DFT results

formula	space group	functional	result
TaNi2Be3	P6/mmm	DFT (r2SCAN)	unit cell volume (6 atoms) 62.34 Å³; volume per atom 10.39 Å³
TiCrFe	Amm2	DFT (r2SCAN)	unit cell volume (Z = 8) 315.4 Å³
SrThF6	R-3	hybrid DFT (HSE06)	unit cell volume (hexagonal axes) 605.7 Å³; number of atoms in the cell 24
HfGeSi2O8	Pm	DFT (PBEsol)	unit cell volume 112.1 Å³; number of atoms in the cell 12; volume per atom 9.340 Å³
alpha-tin monoxide	P4/nmm	rev-vdW-DF2	unit cell volume 71.67 Å³; number of atoms in the cell 4; volume per atom 17.92 Å³
Mg2SSe	R-3m	DFT (PBEsol)	unit cell volume (hexagonal axes, 12 atoms) 225.1 Å³; volume per atom 18.76 Å³
ε-iron oxyhydroxide	-	r2SCAN+rVV10	unit cell volume 65.12 Å³; number of atoms in the cell 8
Cu2BeSnSe4	I-4	hybrid DFT (HSE06)	unit cell volume (16 atoms) 347.7 Å³
Au2GeMoO6	C2221	DFT (r2SCAN)	unit cell volume 1078 Å³; number of formula units Z 8
ZrGe2O6	Pbcn	r2SCAN+rVV10	unit cell volume 355.0 Å³; number of formula units Z 4
MgSiO3 (magnesium metasilicate)	Ibam	DFT (PBEsol)	unit cell volume 563.6 Å³; number of atoms in the cell 40; volume per atom 14.09 Å³
YN2	C2/c	r2SCAN+SOC	unit cell volume 150.8 Å³; number of atoms in the cell 12; volume per atom 12.56 Å³
Ga8AsN7	P3m1	GFN1-xTB (tight binding)	unit cell volume (Z = 1) 224.8 Å³
Ba3Al2Sn2	Immm	DFT (r2SCAN)	unit cell volume (Z = 2) 505.4 Å³
KRbLaYTe3S	Pm	r2SCAN+rVV10	unit cell volume (Z = 1) 283.6 Å³
TaMoCo2	Pmmm	DFT (PBEsol)	unit cell volume (4 atoms) 52.22 Å³; volume per atom 13.06 Å³